Simulation summary

formula  symmetry  functional  remark  magnetic moment [μB/formula unit]
monoclinic LaTa2O6  No. 12  r2SCAN+rVV10  -  0.00
Sr2(BH4)I3  Pm  r2SCAN  -  0.00
rhombohedral LaBiFe2O6  No. 155  HSE06  another spin order may be lower  10.0
cubic Sr3As4O12  No. 229  r2SCAN  -  0.00
V2Mn3Al  P4/mmm  vdW-DF-C09  doubtful  2.34
GdScO3  Pnma  r2SCAN+rVV10  -  0.00
tetragonal V2CoAuNi8  No. 115  PBEsol  another spin order may be lower  1.41
KVO2(OH)2  Fdd2  HSE06  -  0.00
VReBr2Cl4  C2/m  r2SCAN+U  -  0.00
trigonal Na9Li4Fe3Zr4Ti4O27  No. 150  r2SCAN  -  0.00
tetragonal Cu2PoO4  No. 88  r2SCAN  -  0.00
Sn2MoS2Se4  P-3m1  LDA  -  0.30